With DFT (PBEsol), we obtain for Ba2AgLiTe2F2 (space group P-4m2) a median of the energy distribution of optical transitions of 4.783 eV.